DFT-PBE run on Pb3Zr2TiO9 (Pm) finished: unit cell volume (15 atoms) = 217.7 Å³, volume per atom = 14.51 Å³
DFT-r2SCAN run on CdSnPAs (I212121, no. 24) finished: volume of the unit cell (Z = 4) = 430.1 Å³
DFT-r2SCAN run on TiCo2Zn (P4/mmm, no. 123) finished: unit cell volume (4 atoms) = 49.64 Å³
DFT-PBEsol run on In2Ga2AlSb5 (F222) (remark: doubtful: it relaxed to a cell whose proportions differ from the given one's by over 8%) finished: volume of the conventional unit cell (40 atoms) = 1242 Å³
DFT-PBEsol run on NiAl2 (P-3m1) finished: volume of the conventional unit cell = 40.50 Å³, number of formula units Z = 1, volume per atom = 13.50 Å³
DFT-PBEsol run on KLiTe (P4/nmm) finished: volume of the unit cell (Z = 2) = 174.3 Å³
HISS run on SnAu2InBi (P3m1, no. 156) finished: volume of the conventional unit cell (Z = 2) = 280.3 Å³
r2SCAN+rVV10 run on HgSc2Se4 (Fd-3m) finished: unit cell volume (Z = 8) = 1424 Å³